* Ba2Sr2BiSbTe [P212121], light: sun, lifetime: 1, gap: HSE06, bands: semilocal, shift: 0.4: AMSET (on r2SCAN's bands) (remark: with an input set by hand) hole mobility μ_p in the solar cell 40.3 cm²/(V s)